DFT results

We ran r2SCAN meta-GGA on La2WO4(TeO3)2 in C2/c and found that its conventional cell volume (Z = 4) is 885.0 Å³. We ran PET-OMat-S (machine-learned potential) on Nb4CN3 in P-6m2 and found that its conventional cell volume (Z = 1) is 90.83 Å³. We ran r2SCAN meta-GGA on Ca3In2Al in P4/mmm and found that its conventional cell volume (6 atoms) is 164.1 Å³. We ran HSE06 hybrid DFT on CdCr2SeS3 in Imm2 and found that its conventional cell volume (28 atoms) is 565.3 Å³ and its volume per atom is 20.19 Å³. When wurtzite CdSe in P63mc is calculated with r2SCAN meta-GGA, the conventional cell volume is 115.0 Å³, the number of formula units Z is 2 and the volume per atom is 28.76 Å³. We ran r2SCAN meta-GGA on RaPbF6 in R-3 and found that its conventional cell volume (hexagonal axes) is 381.6 Å³, its number of atoms in the cell is 24 and its volume per atom is 15.90 Å³. When Y2Co5Sb2 in P4/mmm is calculated with DFT (PBEsol), the conventional cell volume (9 atoms) is 149.5 Å³. We ran r2SCAN meta-GGA on ScFe6Sn2Ge2 in R-3m and found that its conventional cell volume (hexagonal axes) is 498.6 Å³ and its number of formula units Z is 3. When carborundum (SiC) in P-4m2 is calculated with MEAM (force field), the conventional cell volume (8 atoms) is 83.34 Å³. When beta-nickel sulphide is calculated with DFT (PBEsol), the conventional cell volume (hexagonal axes, 18 atoms) is 237.2 Å³ and the volume per atom is 13.18 Å³. We ran HSE06 hybrid DFT on Cu2TiAs2 in P-3m1 and found that its conventional cell volume (5 atoms) is 80.17 Å³. When Cu2Sb-type MnAlGe in P4/nmm is calculated with r²SCAN+rVV10, the conventional cell volume is 88.26 Å³ and the number of atoms in the cell is 6. When scandium monogermanide (ScGe) in P21/m is calculated with DFT (PBEsol), the conventional cell volume (4 atoms) is 74.28 Å³. When MgZnSe2 in R3m is calculated with PET-OMAD-S+D3(BJ) (machine-learned potential), the conventional cell volume (hexagonal axes) is 281.1 Å³ and the number of formula units Z is 3. We ran DFT (PBEsol) on Ca4Pt2Pd in R-3m and found that its conventional cell volume (hexagonal axes) is 487.1 Å³ and its number of atoms in the cell is 21. We ran DFT (PBEsol) on Ta3In in P4/mmm and found that its conventional cell volume (4 atoms) is 73.40 Å³. We ran HSE06 hybrid DFT on Li4Se3S in P3m1 and found that its conventional cell volume is 148.6 Å³ and its number of formula units Z is 1. We ran r2SCAN meta-GGA on GeSSe in C2 and found that its conventional cell volume is 511.7 Å³ and its number of atoms in the cell is 24. We ran PET-OMat-S (machine-learned potential) on ordered Cd0.5Zn0.5Ag in C2/m (remark: doubtful: it relaxed to a cell whose proportions differ from the given one's by over 8%) and found that its conventional cell volume is 143.6 Å³ and its number of atoms in the cell is 8. We ran r2SCAN meta-GGA on ScHfRuGa in P4mm and found that its conventional cell volume (Z = 1) is 70.16 Å³ and its volume per atom is 17.54 Å³. When MgZnGe2O6 in R3 is calculated with DFT (PBE), the conventional cell volume (hexagonal axes) is 306.4 Å³ and the number of formula units Z is 3. When aluminum orthoniobate (AlNbO4) in P-4m2 is calculated with PET-OMAD-S (machine-learned potential), the conventional cell volume is 58.64 Å³ and the number of atoms in the cell is 6. When Sn2GeSe3 in P-3m1 is calculated with PET-OMat-S (machine-learned potential), the conventional cell volume is 156.2 Å³ and the number of atoms in the cell is 6. We ran rVV10 on SiH3Br in Pmn21 and found that its conventional cell volume (10 atoms) is 173.6 Å³.